Computed values

Crystal, Space group, Functional, Remark, Result
RbAgC2 (rubidium silver carbide), No. 123, r2SCAN, -, volume of the conventional unit cell (4 atoms) 107.0 Å³
La2SSe2, No. 187, PET-MAD-S 1.6 (machine-learned potential), -, volume of the conventional unit cell 173.9 Å³; number of formula units Z 1; volume per atom 34.78 Å³
CoRh2Se4 (cobalt rhodium selenide), No. 8, r2SCAN+rVV10, -, volume of the conventional unit cell 251.0 Å³; number of atoms in the cell 14
delafossite AgGaO2, No. 166, HSE06, -, volume of the conventional unit cell (hexagonal axes) 144.4 Å³; number of atoms in the cell 12; volume per atom 12.03 Å³
W3MoSe8 (tungsten molybdenum selenide), No. 44, GFN1-xTB (tight binding), -, volume of the conventional unit cell (24 atoms) 457.0 Å³; volume per atom 19.04 Å³
GeSiTi, No. 15, PBE, -, volume of the conventional unit cell 181.7 Å³; number of formula units Z 4; volume per atom 15.14 Å³
LaCu2BiO2Se2, P4mm, r2SCAN, -, volume of the conventional unit cell 142.1 Å³; number of atoms in the cell 8
Fr2O (francium oxide), No. 225, r2SCAN+rVV10, -, volume of the conventional unit cell (Z = 4) 398.0 Å³; volume per atom 33.17 Å³
zincblende CdS, -, PBE, -, volume of the conventional unit cell 209.1 Å³; number of atoms in the cell 8
NaCrWS4, P2/m, PBE, -, volume of the conventional unit cell 139.9 Å³; number of formula units Z 1; volume per atom 19.99 Å³
CaLa6Y, P4/mmm, r2SCAN, -, volume of the conventional unit cell (Z = 1) 310.9 Å³
AcCdSbSe, Pmmn, r2SCAN+rVV10, -, volume of the conventional unit cell 252.1 Å³; number of atoms in the cell 8
PbMo(BO3)2, R-3, r2SCAN+U, -, volume of the conventional unit cell (hexagonal axes) 358.5 Å³; number of formula units Z 3; volume per atom 11.95 Å³
NaAgSe (sodium silver selenide), No. 129, SevenNet-0 (machine-learned potential), -, volume of the conventional unit cell (Z = 2) 135.0 Å³
TiNbVIr intermetallic, No. 216, MACE-MPA-0 (machine-learned potential), -, volume of the conventional unit cell 242.8 Å³; number of formula units Z 4
Ga4NP2Sb, No. 160, HSE06, -, "volume of the conventional unit cell (hexagonal axes, Z = 3) 478.8 Å³"
FeIrPtNi intermetallic, No. 10, PBE, not the ground state, volume of the conventional unit cell 54.24 Å³; number of atoms in the cell 4
CrGe, P213, r2SCAN, -, volume of the conventional unit cell 117.4 Å³; number of atoms in the cell 8
Mg6As, Pm, r2SCAN, -, volume of the conventional unit cell (Z = 10) 1569 Å³
Fe8In intermetallic, No. 139, PET-OMat-S (machine-learned potential), -, volume of the conventional unit cell 225.7 Å³; number of formula units Z 2; volume per atom 12.54 Å³
LaYRu2Si2 (lanthanum yttrium ruthenium silicide), No. 99, PBEsol, -, volume of the conventional unit cell (Z = 1) 118.9 Å³
CMo3P, No. 63, r2SCAN+D3(BJ)-ATM, -, volume of the conventional unit cell (Z = 4) 253.3 Å³
RbAgIn2O4, P-3m1, r2SCAN, -, volume of the conventional unit cell 121.3 Å³; number of formula units Z 1
CuFSe, No. 12, r2SCAN+rVV10, -, volume of the conventional unit cell (12 atoms) 189.6 Å³